Simulation summary

| Formula | Symmetry | Method | Result |
|---|---|---|---|
| alpha-K2CO3 | - | rev-vdW-DF2 | cell volume V (Z = 2) 194.5 Å³ |
| tetragonal Cu2SrBaS2F2 | P4mm | vdW-DF2 | cell volume V 157.2 Å³; number of formula units Z 1 |
| orthorhombic TmLaS3 | Pnma | r2SCAN | cell volume V (Z = 12) 1408 Å³ |
| monoclinic Zn2CdMgTe2S2 | P2 | LDA | cell volume V 202.0 Å³; number of formula units Z 1 |
| CsZnP | P63/mmc | r2SCAN+rVV10 | cell volume V 166.4 Å³; number of formula units Z 2; volume per atom 27.73 Å³ |
| monoclinic Ga3In5Se5S3 | Pm | PBE+D3 | cell volume V 436.6 Å³; number of atoms in the cell 16; volume per atom 27.28 Å³ |
| Ru2Cl3Br3 | Pm | PBE+D3(BJ) | cell volume V 391.8 Å³; number of atoms in the cell 16 |
| LaNiSi | I41md | r2SCAN+rVV10 | cell volume V (Z = 4) 242.6 Å³ |
| Cu3Zn3(AsO4)4 | P21/c | r2SCAN | cell volume V (Z = 2) 623.5 Å³ |
| triclinic ThSe2Cl2 | P-1 | r2SCAN+rVV10 | cell volume V (Z = 2) 302.3 Å³ |
| tetragonal Al4P2AsSb | P-42m | r2SCAN | cell volume V 185.1 Å³; number of atoms in the cell 8 |
| Zr2Sb2O7 | C2/c | r2SCAN | cell volume V (Z = 4) 624.8 Å³ |